Calculated properties

hexagonal Pt3Mg2O8 in P6_3mc, No. 186 | r2SCANh | conventional cell volume (Z = 2) 292.8 Å³